{"compound": "Ir2P2Sr", "space_group": "P3221, #154", "method": "DFT (r2SCAN)", "mean Bader charge on strontium atoms [e]": 1.44, "mean Bader charge on iridium atoms [e]": -0.50, "mean Bader charge on phosphorus atoms [e]": -0.22}
{"compound": "NpO6PuSr2", "space_group": "P21/c, #14", "method": "r²SCAN+U", "depth of the other spin channel's band edge below the valence band maximum [eV]": 1.81, "energy of the other spin channel's band edge above the conduction band minimum [eV]": 1.12}
{"compound": "CaGeSiO5", "space_group": "C2/c", "system": "(100) surface, ending in O over O and CaGeSiO, from the bulk band edges", "method": "hybrid DFT (HSE06)", "surface EA [eV]": 2.39}
{"compound": "GeSeTe", "space_group": "P3m1, #156", "method": "WC", "N(E) within ~0.4 eV of EF [states/eV per atom]": 0.580}
{"compound": "Tl2AcPu3O12", "space_group": "R-3m", "method": "DFT (r2SCAN)", "ω_max [cm⁻¹]": 821, "⟨ωph⟩ [cm⁻¹]": 275, "Debye characteristic temperature from the first moment of the phonon spectrum [K]": 527, "maximum phonon gap width Δω_max [cm⁻¹]": 80, "zero-point energy correction [meV per atom]": 51.1, "constant-volume specific heat capacity at 298 K [J/g·K]": 0.239}
{"compound": "CrMgO4V", "space_group": "Imma, #74", "method": "r²SCAN+U", "magnitude of CQ(Cr) [MHz]": 4.13, "highest-frequency Cr NQR line [MHz]": 2.21, "EFG Vzz (V) [×10²¹ V/m²]": 7.14, "ηQ(V)": 0.99, "magnitude of CQ(V) [MHz]": 8.98, "highest-frequency V NQR line [MHz]": 1.72}
{"compound": "SrNbO3", "space_group": "Pnma", "system": "(100) surface, ending in O over SrNbO", "method": "DFT (r2SCAN)", "WF [eV]": 2.80}
{"compound": "D024 TiPt3", "space_group": "P63/mmc", "method": "DFT (r2SCAN)", "3d-projected local density of states at the Fermi level per eV per titanium atom": 0.26, "5d-projected local density of states at the Fermi level per eV per platinum atom": 0.18}